Compound; Space group; Functional; Result
strontium gallium silicide Sr3Ga2Si3; Cmcm; r²SCAN; volume of the conventional unit cell (Z = 4) 800.0 Å³
CsIr(SO4)2; C2/m; HSE06; "volume of the conventional unit cell 365.5 Å³; number of atoms in the cell 24; volume per atom 15.23 Å³"
Y2Ni3InGe4; P-4m2; PBEsol; "volume of the conventional unit cell 167.9 Å³; number of formula units Z 1; volume per atom 16.79 Å³"
Hf-Ti-Ga compound HfTiGa2; P4/mmm; LDA; "volume of the conventional unit cell 63.72 Å³; number of formula units Z 1"
zirconium arsenide ZrAs; Cmcm; r²SCAN; "volume of the conventional unit cell 157.4 Å³; number of formula units Z 4"
KP2; Fd-3m; PET-OMat-S (machine-learned potential); volume of the conventional unit cell (24 atoms) 485.8 Å³
CdHgS2; P-4m2; RPBE; "volume of the conventional unit cell 110.9 Å³; number of formula units Z 1"
cubic perovskite O3SrZr; -; optB88-vdW; "volume of the conventional unit cell 72.73 Å³; number of formula units Z 1"
Cd3Mg2S4Se; R3m; LDA; "volume of the conventional unit cell (hexagonal axes) 727.5 Å³; number of formula units Z 3"
tin platinum telluride SnPtTe4; P-3m1; optB88-vdW; "volume of the conventional unit cell 177.5 Å³; number of formula units Z 1"
Ti-Ag-Zn compound Ti4AgZn; P4/mmm; r²SCAN; "volume of the conventional unit cell 99.44 Å³; number of formula units Z 1"
Al3As2InN2; R3m; r²SCAN; "volume of the conventional unit cell (hexagonal axes) 418.6 Å³; number of atoms in the cell 24; volume per atom 17.44 Å³"
strontium cadmium arsenide SrCd2As2; P-3m1; PBEsol; "volume of the conventional unit cell 125.6 Å³; number of formula units Z 1"
copper scandium indium oxide Cu2ScInO4; R-3m; r2SCAN+D3(BJ)-ATM; volume of the conventional unit cell (hexagonal axes, Z = 6) 628.0 Å³
Pt-Ni-Co compound PtNi2Co3; P4/mmm; r2SCAN+rVV10; "volume of the conventional unit cell 69.28 Å³; number of atoms in the cell 6; volume per atom 11.55 Å³"
lithium barium oxide LiBa35O36; P3m1; r2SCAN0; "volume of the conventional unit cell 1452 Å³; number of atoms in the cell 72"